Simulation summary

We ran a thermal average over PBEsol's bands (fitted to HSE06's) on Rb2Sn2O3 [I213] (carriers: holes) and found that its hole conductivity effective mass (HSE06 bands) is 0.325 m_0. When double perovskite ReZnBa2O6 is calculated with r2SCAN, the effective mass of electrons is 2.60 m_0. We ran r2SCAN on GeRuSe [Pmn2_1, No. 31] and found that its volume per atom is 17 Å^3/atom. We ran PET-OMAD-S (machine-learned potential) on TaSi [Pnma] and found that its ΔEf is -0.5 eV per atom.